- CaAl₂PtPb (space group Fmm2): rev-vdW-DF2 cell volume (Z = 4) 447.8 Å³, volume per atom 22.39 Å³
- altaite (lead telluride): r²SCAN volume of the unit cell 277.5 Å³, number of atoms in the cell 8
- Th₂NBiO (space group I4̄m2): MACE-MPA-0 (machine-learned potential) volume of the conventional unit cell 215.4 Å³, number of atoms in the cell 10
- TaPt₅ (space group C2/m): GGA-PBEsol cell volume V 183.3 Å³, number of formula units Z 2, volume per atom 15.27 Å³
- Zr₂PtGa₃ (space group Fmmm): r²SCAN unit cell volume 839.0 Å³, number of atoms in the cell 48, volume per atom 17.48 Å³
- SrLi2Se2 (space group I41/amd): HSE unit cell volume 513.0 Å³, number of atoms in the cell 20
- SrCa₁₂Ag₆ (space group Im3̄): r²SCAN cell volume (Z = 2) 1295 Å³
- RbLiO (space group Pnma): GGA-PBEsol cell volume 199.6 Å³, number of atoms in the cell 12
- RbTlTe₂Se₄ (space group I4̄2m): r2SCAN+rVV10 conventional cell volume 495.2 Å³, number of formula units Z 2
- Ti₂V₂O₇ (space group C2/m): r2SCAN+U unit cell volume 266.6 Å³, number of formula units Z 2, volume per atom 12.12 Å³
- BaPd(IO₃)₄ (space group P1): vdW-DF-cx volume of the unit cell (18 atoms) 286.0 Å³, volume per atom 15.89 Å³
- HgW2Re4Se8 (space group P-1): HSE unit cell volume (15 atoms) 322.2 Å³, volume per atom 21.48 Å³